DFT results

Crystal & Space group & Functional & Result \\
\hline
SrRu$_2$O$_6$ & P$\bar{3}$1m & r2SCAN meta-GGA & cell volume (9 atoms) 123.8 Å³ \\
Co$_7$Ag & Fm$\bar{3}$m & DFT-LDA & cell volume 345.7 Å³; number of atoms in the cell 32 \\